Computed values

## La2AlTe [Cmcm, No. 63]
r2SCAN+rVV10 results
remark: the magnetic order is undecided
magnetic moment per formula unit: 0.22 μB

## Cs2Sr2U2O9 [P-3m1, No. 164]
r²SCAN results
magnetic moment per formula unit: 0.00 μB

## Fe2PtO [C2, No. 5]
r²SCAN results
magnetic moment per formula unit: 7.7 μB

## Cs2CuAlP2 [P4_2/m, No. 84]
HSE results
magnetic moment per formula unit: 0.00 μB

## Bi3SbF12 [Pm, No. 6]
r²SCAN results
magnetic moment per formula unit: 0.00 μB

## CsLa4Sb3Se2 [R3m, No. 160]
HSE results
magnetic moment per formula unit: 0.00 μB

## Ac4BiSb3O4 [Pmm2, No. 25]
r2SCAN+rVV10 results
magnetic moment per formula unit: 0.00 μB

## LuHgSe2Cl [C2/m]
GGA-PBE results
magnetic moment per formula unit: 0.00 μB

## cubic V3Si
r²SCAN results
magnetic moment per formula unit: 0.75 μB

## Ba2Ag9Al6Ge2 [R-3m, No. 166]
r²SCAN results
magnetic moment per formula unit: 0.00 μB

## Pt2CuB [R3m]
r²SCAN results
magnetic moment per formula unit: 0.00 μB

## ScTi4ZnB4N [Pmmm, No. 47]
r²SCAN results
magnetic moment per formula unit: 0.00 μB